Nb5W4Co (P4/mmm) by r2SCAN → unit cell volume 163.4 Å³, number of formula units Z 1
A15 Mo3Pt (Pm-3n) by MACE-MPA-0 (machine-learned potential) → unit cell volume 125.9 Å³, number of formula units Z 2, volume per atom 15.74 Å³